First-principles data

DFT-r2SCAN predicts that PtCu$_{4}$Si (space group C2/m) has a calculated band-gap energy of 0.00 eV. DFT-PBEsol predicts that SnHgSe$_{2}$ (space group R3m) has a wavenumber of the lowest-lying optical phonon at the Brillouin zone centre (negative if imaginary) of 50.00 cm⁻¹. r2SCAN + SOC predicts that Ag$_{2}$SnTe$_{2}$S (space group Cmc2$_{1}$) (remark: The undoped crystal's own electrons and holes change the coefficient by 10 μV/K or more up to 10¹⁹ per cm³ at 300 K, up to 10²⁰ at 600 K and up to 10²⁰ at 900 K, and the second set's often at heavier doping and lower temperature too. Those values, of which some even have their sign reversed, hang on the gap, and on giving electrons and holes the same relaxation time. r2SCAN usually makes a gap too narrow. HSE06 gives these bands a gap of 0.52 eV) has a Seebeck tensor component S$_{cc}$ at 300 K without doping of -201 μV K⁻¹, a Seebeck tensor component S$_{cc}$ at 600 K without doping of -117 μV K⁻¹ and a Seebeck tensor component S$_{cc}$ at 900 K without doping of -87 μV K⁻¹. LDA+SOC gives TiCu$_{2}$Co$_{2}$ (space group I4/mmm) a DOS near E$_{F}$ (about ±0.2 eV) of 1.178 states/eV per atom, a maximum local spin moment of 1.452 μB and a magnitude of the largest atomic orbital magnetic moment of 0.095 μB.